First-principles data

Formula & Space group & Case & Functional & Result & experiment \\
\hline
Cu₃Ir₄O₁₂ (copper iridium oxide) & Im3̄ & double counting: following, kelvin: 600 & PBEsol+DMFT at 600 K & magnetic-ion share of the DMFT DOS at the gap edge where that share is smaller (0 if gapless or if a wide band sets the gap) 0.0 % & - \\
TlYCdTe₃ (thallium yttrium cadmium telluride) & R3m & - & r2SCAN+rVV10 & cell volume per atom 34.4 Å3/atom & - \\
ScP₂ (scandium phosphide) & P2₁/c & - & DFT-r2SCAN & crystal density 3.46 g cm⁻³; formation energy with respect to competing phases 79 meV per atom; cohesive energy per atom 4.65 eV atom⁻¹; DOS at the Fermi level 0.06 per eV per atom & - \\
hexagonal tungsten monocarbide & P6̄m2 & - & DFT-PBEsol & lowest q = 0 optical phonon frequency ν_opt (minus sign if imaginary) 590.8 1/cm; ρab (phonon-limited, 300 K) 11.11 uOhm cm; phonon-limited electrical resistivity ρc at 300 K 11.21 uOhm cm; total EPC strength λ 0.155; conduction-electron mean free path at 300 K 25.12 nm & resistivity = 20 μΩ cm (hexagonal, 293 K), resistivity = 19.157 μΩ cm (298 K) \\
Cs-Au compound CsAu₄ & Fmmm & - & DFT-r2SCAN & net magnetic moment μ 0.00 Bohr magnetons per atom & - \\
GdH3 & P63/mmc & - & DFT-r2SCAN & shear modulus of elasticity 56 GPa; tensile modulus 138 GPa & - \\
GaAl₂N₃ (gallium aluminum nitride) & I4̄m2 & - & DFT-PBEsol & cell volume per atom 10.8 Å3/atom & - \\
Sr2NiH4 & Pnma & - & DFT-r2SCAN & cell volume per atom 13.3 Å3/atom & - \\